Computed values

Within r²SCAN+rVV10, TiS3(001) [P2_1/m] on an InI(010) [Cmcm] substrate is found to have a work of separation of 0.341 J/m^2, a minimum interfacial distance of 3.44 Å and an interfacial dipole of 0.262 eV.